Computed values

| compound | symmetry | case | theory | remark | mean electron mass [electron masses] |
|---|---|---|---|---|---|
| As4 Br1 Cs1 O6 | P6/mmm | - | r²SCAN+rVV10 | - | 0.45 |
| Ba1 Li2 O2 | I4$_{1}$/amd | - | r²SCAN | - | 0.45 |
| Mn1 O10 Si4 Zn1 | P4/ncc | - | r²SCAN+U | - | 0.56 |
| Bi3 Sb1 Te6 | R-3m | R-3m-ordered, unlike-pair fraction 17% | r²SCAN+rVV10 | - | 0.16 |
| Mg1 Na2 Se4 Sn1 | I-4 | - | HSE06 | - | 0.29 |
| Bi1 Li1 O2 | P4/nmm | - | MGGAC | - | 0.24 |
| F1 O3 Rb1 S1 | Pnma | - | r²SCAN | - | 0.57 |
| Bi1 Cs3 Te3 | R3m | - | HSE06 | - | 0.48 |
| K$_{2}$Ni(C$_{4}$O$_{2}$S$_{2}$)$_{2}$·2H$_{2}$O | P2$_{1}$/c | - | r²SCAN+rVV10 | - | 15.00 |
| Na3VS2Se2 | Cmm2 | - | HSE06 | - | 2.81 |
| CsK2Ag3C6 | C2/m | - | HSE06 | doubtful | 0.75 |
| Br2 Ca1 Cl1 Rb1 | Cmcm | - | TASK | - | 0.93 |
| Bi3 Ca6 P1 | C2/m | - | r²SCAN+rVV10 | - | 0.17 |
| K3 Nd2 Se6 Sm1 | C2/m | - | r²SCAN+rVV10 | - | 0.53 |
| Li2Sr2UTe5 | C2/m | - | r²SCAN+rVV10 | - | 5.70 |
| La1 N2 O1 Ta1 | Pmc2$_{1}$ | - | vdW-DF3-opt2 | - | 0.45 |
| Mn1 Na1 O8 S2 | P-1 | - | r²SCAN+U | - | 10.00 |
| O8 Pd1 S2 | C2/m | - | r²SCAN+rVV10 | - | 3.90 |
| Se6 Sn2 Te1 | C2/m | - | r²SCAN+rVV10 | - | 0.35 |
| Ag2 Ba1 S2 Se2 Si1 | C2 | - | r²SCAN+rVV10 | - | 0.22 |
| Al1 B1 N1 P1 | C2/m | under 15 GPa | LDA | - | 0.34 |
| Ca1 Mn2 O8 Sr3 | P4mm | - | r²SCAN+U | - | 0.43 |
| Be1 Cd1 Te2 | I-42d | - | r²SCAN+rVV10 | - | 0.38 |
| BeCdSnSiP4 | I-4 | - | TASK | - | 0.30 |